Simulation summary

When monoclinic Ti$_{22}$N$_{29}$ (space group C2/m) is calculated with DFT-r2SCAN, the unit-cell volume is 1078 Å³ and the number of atoms in the cell is 102. When tetragonal Be$_{5}$B$_{2}$ (space group I4$_{1}$/amd) is calculated with DFT-PBE, the volume of the conventional unit cell (28 atoms) is 203.8 Å³ and the volume per atom is 7.280 Å³. We ran r2SCAN+rVV10 on orthorhombic BaMg$_{4}$Si$_{2}$ (space group Cmmm) and found that its unit-cell volume is 329.1 Å³ and its number of formula units Z is 2. We ran r2SCANh on tetragonal AgCd$_{2}$AlO$_{4}$ (space group I$\bar{4}$2m) and found that its volume of the unit cell (Z = 2) is 227.7 Å³.